{"compound": "CrPt", "space_group": "P4/mmm, no. 123", "system": "uniaxial [001] strain of -3%, laterally clamped", "method": "PBEsol+DMFT", "electronic specific heat coefficient [mJ/(mol K²)]": 27.18}
{"compound": "Ca2Pd6As", "space_group": "C2/m", "method": "r²SCAN", "ΔE_hull [meV per atom]": 60, "E_coh [eV/atom]": 4.17, "electronic DOS g(E_F) [per eV per atom]": 0.43, "unenhanced Sommerfeld coefficient γ [mJ/(mol K²)]": 9.09, "ρ_calc [g cm⁻³]": 8.13}
{"compound": "Ca2Pt4CuGe3", "space_group": "P-4m2, no. 115", "method": "r²SCAN", "ΔE_hull [meV per atom]": 4, "E_coh [eV/atom]": 5.03, "electronic DOS g(E_F) [per eV per atom]": 0.53, "unenhanced Sommerfeld coefficient γ [mJ/(mol K²)]": 12.6, "ρ_calc [g cm⁻³]": 10.38, "E_form (SOC) [eV/atom]": -0.764}
{"compound": "Mg2Rh3", "space_group": "C2/m, no. 12", "method": "r²SCAN", "ΔE_hull [meV per atom]": 34, "E_coh [eV/atom]": 4.30, "electronic DOS g(E_F) [per eV per atom]": 0.51, "unenhanced Sommerfeld coefficient γ [mJ/(mol K²)]": 6.00, "ρ_calc [g cm⁻³]": 7.45}
{"compound": "Hf4GaSi3", "space_group": "Pmm2", "method": "r²SCAN", "ΔE_hull [meV per atom]": 2, "E_coh [eV/atom]": 6.09, "electronic DOS g(E_F) [per eV per atom]": 0.36, "unenhanced Sommerfeld coefficient γ [mJ/(mol K²)]": 6.72, "ρ_calc [g cm⁻³]": 10.45, "E_form (SOC) [eV/atom]": -0.807}
{"compound": "Ba2GaTe4", "space_group": "P21/m", "method": "r²SCAN+rVV10", "ΔE_hull [meV per atom]": 20, "E_coh [eV/atom]": 3.86, "electronic DOS g(E_F) [per eV per atom]": 0.07, "unenhanced Sommerfeld coefficient γ [mJ/(mol K²)]": 1.19, "ρ_calc [g cm⁻³]": 5.58, "E_form (SOC) [eV/atom]": -1.353}
{"compound": "Mo6Ni7", "space_group": "R-3m, no. 166", "method": "PBEsol+DMFT", "electronic specific heat coefficient [mJ/(mol K²)]": 54.52}
{"compound": "Bi2SnTe5", "space_group": "P-3m1", "method": "PET-MAD, harmonic, on a structure that the potential relaxed and DFT didn't", "first phononic band gap edge ratio from a machine-learned interatomic potential (upper/lower, 1 when there is no gap)": 1, "E_ZP (ML potential) [meV per atom]": 14.9, "S_vib (298 K, MLIP) [J/(mol K)]": 406.4}
{"compound": "GaCrMoO6", "space_group": "P42nm, no. 102", "method": "r²SCAN+U", "vibrational entropy S_vib at T = 50 K [J/(mol K)]": 5.4, "vibrational entropy S_vib at T = 100 K [J/(mol K)]": 26.1, "vibrational entropy S_vib at T = 200 K [J/(mol K)]": 86.4, "vibrational entropy S_vib at T = 298 K [J/(mol K)]": 144.9, "vibrational entropy S_vib at T = 600 K [J/(mol K)]": 276.3, "vibrational entropy S_vib at T = 1000 K [J/(mol K)]": 384.3}
{"compound": "RbNiSe2", "space_group": "C2/c, no. 15", "method": "PBEsol+DMFT", "electronic specific heat coefficient [mJ/(mol K²)]": 6.616}
{"compound": "Li8CoO6", "space_group": "P63cm, no. 185", "method": "r²SCAN+U", "molar heat capacity at constant volume at 50 K [J/(mol K)]": 14, "molar heat capacity at constant volume at 100 K [J/(mol K)]": 70, "molar heat capacity at constant volume at 200 K [J/(mol K)]": 195, "molar heat capacity at constant volume at 298 K [J/(mol K)]": 267, "molar heat capacity at constant volume at 600 K [J/(mol K)]": 342, "molar heat capacity at constant volume at 1000 K [J/(mol K)]": 362}
{"compound": "Ni12As5", "space_group": "I4/m, no. 87", "method": "r²SCAN", "ΔE_hull [meV per atom]": 0.0, "E_coh [eV/atom]": 4.35, "electronic DOS g(E_F) [per eV per atom]": 0.59, "unenhanced Sommerfeld coefficient γ [mJ/(mol K²)]": 23.8, "ρ_calc [g cm⁻³]": 8.83}